First-principles data

BaNi2Ge (Pmmn) by r2SCAN meta-GGA -> K_0 66 GPa
V2RhIr (Amm2, No. 38) by r2SCAN meta-GGA -> E_form -0.53 eV per atom
ordered Mg0.5Zn4.5Cu (I4_1/amd, No. 141) by r2SCAN meta-GGA -> mass density 6.96 g cm⁻³, ΔE vs. competing phases 56 meV atom⁻¹, cohesive energy per atom 1.94 eV per atom, DOS at the Fermi level 0.28 per eV per atom
Sc6PoO12 (R-3, No. 148) by r2SCAN meta-GGA -> principal EFG component V_zz at the Sc site -4.34 ×10²¹ V/m², EFG asymmetry parameter η at the Sc site 0.58, Sc NQCC (absolute value) 23.1 MHz, maximum scandium nuclear quadrupole resonance (NQR) frequency 4.77 MHz, principal EFG component V_zz at the Po site 8.07 ×10²¹ V/m², EFG asymmetry parameter η at the Po site 0.00
KTlGeCl5Br (Imm2, No. 44) by rev-vdW-DF2 -> volume 26.8 Å³ per atom
ScNi6Cu6 (Immm, No. 71) by r2SCAN meta-GGA -> abs. cross section per particle volume (small sphere in water, 400–700 nm) 16 μm²/μm³, abs. cross section per particle volume (small sphere in water, 700–1350 nm) 4.4 μm²/μm³
MnGeS3 (P2_1, No. 4) by r²SCAN+rVV10 -> volume 22.5 Å³ per atom
Mn3Ru4Ga (Pmmm) by r2SCAN meta-GGA -> real relative permittivity (n² − k²) at 633 nm 3.1, optical dielectric constant (imaginary part, 633 nm) 26
Mg2SnGeP4 (I-4), O on P's site, in the growth that favours it most by r²SCAN with HSE06 band edges -> E_form at the VBM (q = +1) 1.99 eV, E_form at the VBM (q = 0) 2.74 eV, E_form at the VBM (q = -1) 3.91 eV
InSbS (Cm, No. 8), free holes by HSE06 with spin–orbit coupling -> Seebeck coefficient (1e+18 cm⁻³ doping, 300 K) 506 uV/K, Seebeck coefficient (1e+19 cm⁻³ doping, 300 K) 309 uV/K, Seebeck coefficient (1e+20 cm⁻³ doping, 300 K) 122 uV/K, Seebeck coefficient (1e+21 cm⁻³ doping, 300 K) 27 uV/K
GeS2 (Ibam, No. 72), (110) surface by r²SCAN+rVV10 -> E_vac − E_VBM 6.65 eV
IrAg7 (Fm-3m, No. 225), at 12 GPa by r2SCAN meta-GGA -> lattice parameter a 7.923 angstrom, mass density 12.65 g cm⁻³, mean nearest-neighbour distance 2.801 angstrom, shortest bond length from Ir to its first coordination sphere 2.801 angstrom, longest Ir bond length in the first coordination shell 2.801 angstrom, relative volume change -7.351 %
InGaZnO4 (P2/m, No. 10), vacancy–H defect pair (v(Ga)–H(i)), an ordered alloy by HSE06 hybrid DFT (remark: v_Ga can rearrange into a lower defect) -> pairing energy for Fermi energy at the conduction band edge (isolated defects minus complex) 2.71 eV
GaAl2As3 (Cc, No. 9), self-localized electron by r2SCAN meta-GGA (remark: no self-trapped carrier was found) -> self-trapping energy 0.00 eV
AgIn2Al (R3m) by r2SCAN meta-GGA -> avg. Bader vol. (Ag) 23.0 Å³, avg. Bader vol. (In) 23.9 Å³, avg. Bader vol. (Al) 14.3 Å³
YMn2O5 (Pbam) by r²SCAN+U -> ∂P_a/∂T at constant strain at 300 K 3.5 MPa/K, ∂P_b/∂T at constant strain at 300 K 3.1 MPa/K, compressive thermal stress along c per unit temperature rise in a fixed cell at 300 K 3.7 MPa/K
Cu2Ga2SeS3 (C2, No. 5) by r2SCAN meta-GGA -> κ_lat along the a axis at 300 K from the phonon Boltzmann equation in r2SCAN 9.32 W/(m·K), phonon thermal conductivity along b at 300 K from r²SCAN Boltzmann transport calculations 8.37 W/(m·K), c-axis lattice thermal conductivity at 300 K from the Boltzmann transport equation with r2SCAN 9.28 W/(m·K), phonon mean free path at 50% cumulative lattice thermal conductivity at 300 K (BTE, r2SCAN) 181.1 nm, lattice contribution to the thermal conductivity at 300 K (directional average, single isotope per element, r2SCAN + BTE) 9.15 W/(m·K), proportion of heat-carrying phonon scattering due to four-phonon interactions in an r2SCAN BTE calculation at 300 K 12.0 %
B4C (Cm, No. 8), on the r2SCAN structure by AFQMC (remark: in a supercell of 15 atoms, carried to the infinite crystal by the RPA) -> volume 7.2 Å³ per atom
MgLaCu2 (Fm-3m, No. 225), +1.2% biaxial strain in the (111) plane by PET-OMAD-S (machine-learned potential) -> E_strained − E_unstrained 0.098 meV atom⁻¹, mean in-plane stress σ_∥ (positive = tensile) 0.374 GPa
Sc2MnFeSi2C (Cm, No. 8) by r2SCAN meta-GGA -> single-crystal elastic constant C44 118 GPa, single-crystal elastic constant C55 83.6 GPa, single-crystal elastic constant C66 79.2 GPa, single-crystal elastic constant C15 14.3 GPa, single-crystal elastic constant C25 0.4 GPa, single-crystal elastic constant C35 -1.1 GPa
Rh2O3(II), free carriers (electrons) by r²SCAN with spin–orbit coupling (remark: The undoped crystal's own electrons and holes change the coefficient by 10 μV/K or more up to 10¹⁹ per cm³ at 900 K, and the second set's often at heavier doping and lower temperature too. Those values hang on the gap, and on giving electrons and holes the same relaxation time. r2SCAN usually makes a gap too narrow. HSE06 gives these bands a gap of 2.53 eV) -> Seebeck coefficient (1e+18 cm⁻³ doping, 300 K) -622 uV/K, Seebeck coefficient (1e+19 cm⁻³ doping, 300 K) -424 uV/K, Seebeck coefficient (1e+20 cm⁻³ doping, 300 K) -233 uV/K, Seebeck coefficient (1e+21 cm⁻³ doping, 300 K) -85 uV/K
Ba2CrMn2P2O2 (I4/mmm), transition: Néel by r²SCAN linear response -> Néel temperature in the mean-field approximation (linear response) 1220 K
Nb2Ru5Co (Pmmm) by PET-OMat-S (machine-learned potential) -> E_form -0.10 eV per atom
V3Zn3N (Fd-3m, No. 227) by r2SCAN meta-GGA -> unscreened Drude plasma energy 1.99 eV, lowest plasmon energy 16.00 eV, percentage of solar radiation absorbed by an opaque slab 43 %, visible transmittance T_vis at a film thickness of 10 nm 24 %, absorptive part ε_2 of the interband dielectric function averaged from 800 to 2500 nm 43
LaPt2Zn2 (I4/mmm, No. 139) by r2SCAN meta-GGA -> dimensionless electron–phonon coupling (EPC) strength λ 0.49, Σλ_ν/λ for the three lowest phonon branches (ν = 1–3) 57 %, superconducting critical temperature T_c 0.40 K, superconducting Tc from anisotropic theory 0.43 K, T_c^McMillan 0.50 K, critical temperature T_c estimated with the Allen–Dynes equation 0.51 K
triclinic BiNbO4, substitutional F impurity at the O site, site 2i at 0.46 0.17 0.86 by r²SCAN with HSE06 band edges (remark: further charges may be stable) -> ZPL energy for hole capture by the 0 charge state 3.31 eV, Franck-Condon shift d_FC for capture of a hole by a center of charge 0 0.65 eV, mean energy of the phonons coupled to hole capture by a centre of charge 0 82 meV, lower bound on the Huang–Rhys factor S for hole capture in charge state 0 7.9, ΔE_b (classical, nonradiative hole capture, q = 0) 2.74 eV, E_em (radiative h⁺ capture, initial charge 0) 2.67 eV
CuAlTeS (I212121) by r2SCAN meta-GGA -> E_form -0.63 eV per atom
Sc4CoPd3 (P4/mmm) by r2SCAN meta-GGA -> N_3d(E_F) of Sc in states/(eV·Sc atom) 0.51, N_3d(E_F) of Co in states/(eV·Co atom) 0.22, N_4d(E_F) of Pd in states/(eV·Pd atom) 0.17
Cu5FeRh6O13 (P3m1, No. 156) by r²SCAN+U (remark: the magnetic order is undecided) -> largest atom-resolved magnetic moment 3.63 μB, J_s 0.00 T
Mg2Rh5CuSi2 (P4/mbm, No. 127) by r2SCAN meta-GGA -> ρλ product along the least favorable axis 29.7 ×10⁻¹⁶ Ω m²
BaSr5Ga4 (C2/m) by r2SCAN meta-GGA -> incompressibility K 23.7 GPa
Y2Sc3Sb2 (C2/m, No. 12) by r²SCAN+rVV10 -> avg. Bader vol. (Y) 20.7 Å³, avg. Bader vol. (Sc) 20.1 Å³, avg. Bader vol. (Sb) 40.2 Å³